According to hybrid DFT (HSE06), the scandium tungsten oxide Sc2WO6 [P4_2/mnm, #136] has a calculated band gap of 3.95 eV.